DFT results

orthorhombic Sm2FeN3 in Immm, #71 | DFT (r2SCAN) | me* (DOS) 1.2 m_e | NC (300 K) 3.2e+19 per cm³ | energy separation to the next conduction band of the same spin 0.03 eV | effective mass of a hole (m*h) 0.77 m_e | hole DOS effective mass 1.2 m_e | NV (300 K) 3.3e+19 per cm³
trigonal Rb3HgPd2F9 in P-3m1, #164 | DFT (r2SCAN) | me* (DOS) 3.0 m_e | NC (300 K) 1.3e+20 per cm³ | energy separation to the next conduction band of the same spin 0.39 eV | effective mass of a hole (m*h) 1.6 m_e | hole DOS effective mass 4.2 m_e | NV (300 K) 2.1e+20 per cm³
triclinic C15H17ClN2 in P-1, #2 | r2SCAN+rVV10 | me* (DOS) 11 m_e | NC (300 K) 9.4e+20 per cm³ | gap to the next-higher conduction band 0.02 eV | effective mass of a hole (m*h) 9.5 m_e | hole DOS effective mass 7.9 m_e | NV (300 K) 5.6e+20 per cm³
orthorhombic Sr2La6Cu3TiO16 in Cmmm, #65 | DFT (r2SCAN) | me* (DOS) 5.3 m_e | NC (300 K) 3.1e+20 per cm³ | energy separation to the next conduction band of the same spin 0.00 eV | effective mass of a hole (m*h) 4.5 m_e | hole DOS effective mass 6.0 m_e | NV (300 K) 3.7e+20 per cm³
KAgFe2Cl8 in P-3m1 | r2SCAN+U+rVV10 | me* (DOS) 9.9 m_e | NC (300 K) 7.8e+20 per cm³ | energy separation to the next conduction band of the same spin 0.01 eV | effective mass of a hole (m*h) 5.9 m_e | hole DOS effective mass 6.5 m_e | NV (300 K) 4.1e+20 per cm³
orthorhombic Li5BSe4 in Pmmn, #59 | DFT (r2SCAN) | me* (DOS) 1.1 m_e | NC (300 K) 3e+19 per cm³ | gap to the next-higher conduction band 0.25 eV | effective mass of a hole (m*h) 1.3 m_e | hole DOS effective mass 3.8 m_e | NV (300 K) 1.9e+20 per cm³
cubic Na4HF3 in Pm-3m, #221 | DFT (r2SCAN) | me* (DOS) 1.7 m_e | NC (300 K) 5.6e+19 per cm³ | gap to the next-higher conduction band 2.55 eV | effective mass of a hole (m*h) 6.7 m_e | hole DOS effective mass 12 m_e | NV (300 K) 1e+21 per cm³
Ca2H2(CN2) in P-3m1 | DFT (r2SCAN) | me* (DOS) 2.4 m_e | NC (300 K) 9.2e+19 per cm³ | gap to the next-higher conduction band 1.53 eV | effective mass of a hole (m*h) 1.5 m_e | hole DOS effective mass 5.2 m_e | NV (300 K) 3e+20 per cm³
monoclinic Li4RhGeO6 in C2, #5 | DFT (r2SCAN) | me* (DOS) 21 m_e | NC (300 K) 2.4e+21 per cm³ | energy separation to the next conduction band of the same spin 2.40 eV | effective mass of a hole (m*h) 3.7 m_e | hole DOS effective mass 3.4 m_e | NV (300 K) 1.6e+20 per cm³
cubic Cr4SiSe8 in F-43m, #216 | DFT (r2SCAN) | me* (DOS) 0.25 m_e | NC (300 K) 3.1e+18 per cm³ | energy separation to the next conduction band of the same spin 0.68 eV | effective mass of a hole (m*h) 4.8 m_e | hole DOS effective mass 7.8 m_e | NV (300 K) 5.5e+20 per cm³
tetragonal BaSr2Ti2O7 in I4/mmm, #139 | DFT (r2SCAN) | me* (DOS) 1.6 m_e | NC (300 K) 5.2e+19 per cm³ | gap to the next-higher conduction band 0.04 eV | effective mass of a hole (m*h) 2.2 m_e | hole DOS effective mass 3.2 m_e | NV (300 K) 1.5e+20 per cm³
cubic Ra2CrTaO6 in Fm-3m, #225 | r2SCAN+U | me* (DOS) 2.1 m_e | NC (300 K) 7.7e+19 per cm³ | energy separation to the next conduction band of the same spin 0.06 eV | effective mass of a hole (m*h) 3.8 m_e | hole DOS effective mass 4.6 m_e | NV (300 K) 2.5e+20 per cm³
tetragonal CrGeNbO6 in P42nm, #102 | r2SCAN+U | me* (DOS) 3.4 m_e | NC (300 K) 1.6e+20 per cm³ | energy separation to the next conduction band of the same spin 0.39 eV | effective mass of a hole (m*h) 3.4 m_e | hole DOS effective mass 4.5 m_e | NV (300 K) 2.4e+20 per cm³
trigonal LiDyTe2 in P-3m1, #164 | r2SCAN+rVV10 | me* (DOS) 1.4 m_e | NC (300 K) 4e+19 per cm³ | gap to the next-higher conduction band 2.44 eV | effective mass of a hole (m*h) 0.42 m_e | hole DOS effective mass 1.3 m_e | NV (300 K) 3.8e+19 per cm³
orthorhombic CsLiCu2I4 in I222, #23 | r2SCAN+rVV10 | me* (DOS) 0.58 m_e | NC (300 K) 1.1e+19 per cm³ | gap to the next-higher conduction band 0.53 eV | effective mass of a hole (m*h) 1.8 m_e | hole DOS effective mass 1.8 m_e | NV (300 K) 6.2e+19 per cm³
pyrochlore Bi2Ti2O7 | DFT (r2SCAN) | me* (DOS) 5.3 m_e | NC (300 K) 3e+20 per cm³ | gap to the next-higher conduction band 0.00 eV | effective mass of a hole (m*h) 4.0 m_e | hole DOS effective mass 20 m_e | NV (300 K) 2.3e+21 per cm³